Q: What does r²SCAN give for PdBa2F6 in Cmce, #64?
A: The cell volume V is 656.3 Å³ and the number of atoms in the cell is 36.

Task: estimate the r²SCAN result for YF3 in Pm-3m.
Answer: volume of the conventional unit cell 82.44 Å³ and number of formula units Z 1

Task: estimate the r²SCAN result for MnCaAsF in P4/nmm, #129.
Answer: volume of the conventional unit cell 139.4 Å³ and number of formula units Z 2

Q: What does HSE06 give for InTlRb2H4 in Amm2, #38?
A: The conventional cell volume is 391.0 Å³ and the number of formula units Z is 2.

Task: estimate the r²SCAN result for Cu5Pb2O8 in Imm2, #44.
Answer: volume of the conventional unit cell 411.9 Å³, number of formula units Z 2 and volume per atom 13.73 Å³

Task: estimate the r2SCAN+rVV10 result for Am2TlI6 in P-31m, #162.
Answer: unit-cell volume 409.9 Å³ and number of formula units Z 1

Task: estimate the r2SCAN+rVV10 result for Ir4Ni in R-3m.
Answer: volume of the conventional unit cell (hexagonal axes, Z = 3) 201.8 Å³

Q: What does PBEsol give for Fr9SbP2 in Immm, #71?
A: The volume of the unit cell (24 atoms) is 1078 Å³.